Simulation summary

r2SCAN predicts that Ta₂TiNi (#99) has a conventional cell volume of 63.29 Å³ and a number of atoms in the cell of 4.
r2SCAN predicts that CaMo₃P (#139) has a unit-cell volume of 355.0 Å³ and a number of atoms in the cell of 20.
WC predicts that Sr₂PtIn₃Ga₄ (#115) has a unit-cell volume (Z = 1) of 228.5 Å³.
r2SCAN+SOC gives MgNbN₂ (#166) a unit cell volume (hexagonal axes) of 125.2 Å³, a number of atoms in the cell of 12 and a volume per atom of 10.43 Å³.
PBE predicts that CdSiBi₂ (#115) has a unit cell volume of 116.1 Å³, a number of formula units Z of 1 and a volume per atom of 29.04 Å³.
PET-MAD-S 1.6 (machine-learned potential) predicts that VCd3Ga3 (R-3m) has a unit cell volume (hexagonal axes) of 397.3 Å³, a number of atoms in the cell of 21 and a volume per atom of 18.92 Å³.
LDA gives Cd₄Al (#71) a unit-cell volume of 192.9 Å³, a number of formula units Z of 2 and a volume per atom of 19.29 Å³.
revPBE+D3(BJ) predicts that MgZnO₂ (#166) has a unit-cell volume (hexagonal axes) of 114.7 Å³ and a number of formula units Z of 3.
r2SCAN+rVV10 predicts that Cd₄AsPBr₂ (#121) has a volume of the unit cell (Z = 2) of 471.8 Å³.
r2SCAN gives BaScZn₁₀ (#47) a unit cell volume (Z = 1) of 210.8 Å³ and a volume per atom of 17.57 Å³.
r2SCAN predicts that BaCoAl6 (P4/mmm) has a unit cell volume (8 atoms) of 157.6 Å³.
r2SCAN gives GeO2 (Pa-3) a unit cell volume (12 atoms) of 103.4 Å³.
r2SCAN predicts that Ta₃V₃C (#227) has a conventional cell volume of 1595 Å³, a number of formula units Z of 16 and a volume per atom of 14.24 Å³.
LDA gives GaInAl2N4 (P2/m) a volume of the unit cell of 76.43 Å³, a number of atoms in the cell of 8 and a volume per atom of 9.554 Å³.
r2SCAN predicts that La₂Pt (#62) has a unit cell volume (Z = 4) of 347.3 Å³.
r2SCAN predicts that KSrBi (#194) has a conventional cell volume (Z = 2) of 222.9 Å³ and a volume per atom of 37.15 Å³.
r2SCAN gives Sc₃Mg₃Pt₂ (#189) a unit-cell volume (Z = 1) of 163.4 Å³.
PBEsol predicts that MgHgZn₂Te₄ (#160) has a unit cell volume (hexagonal axes) of 740.5 Å³, a number of atoms in the cell of 24 and a volume per atom of 30.85 Å³.
r2SCAN+rVV10 gives copper tantalum telluride (Cu₃TaTe₄) (#215) a cell volume of 205.4 Å³, a number of atoms in the cell of 8 and a volume per atom of 25.68 Å³.
r2SCAN gives delafossite AgTaN₂ a cell volume V (hexagonal axes, 12 atoms) of 161.3 Å³.
r2SCAN gives Ti2NH (P-421m) a cell volume V of 75.44 Å³ and a number of formula units Z of 2.
r2SCAN+rVV10 gives Tl₂SiSe₃ (#2) a cell volume of 343.6 Å³ and a number of atoms in the cell of 12.
revTPSS predicts that LiMgZrAu (#216) has a unit cell volume (Z = 4) of 282.9 Å³.
PBEsol gives SrRh₂B₃ (#139) a unit cell volume (12 atoms) of 158.4 Å³ and a volume per atom of 13.20 Å³.